Calculated properties

| crystal | space group | functional | permittivity at 633 nm (ε1) | permittivity at 633 nm (ε2) |
|---|---|---|---|---|
| Ag2AlS3 | Imm2 | r2SCAN | 2.2 | 0.86 |
| Y4Rh2Pd | I-42d | r2SCAN | 0.93 | 25 |
| Mg7In6 | R-3m | r2SCAN | -32 | 13 |
| Sr3Au4Ga4 | Immm | r2SCAN | -13 | 14 |